According to r2SCAN-L, Ba4P2S (space group Fd-3m) has a unit-cell volume of 2340 Å³ and a number of formula units Z of 8.
According to r2SCAN, Al3Mn (space group I4/mmm, tetragonal) has a unit-cell volume of 114.6 Å³, a number of atoms in the cell of 8 and a volume per atom of 14.33 Å³.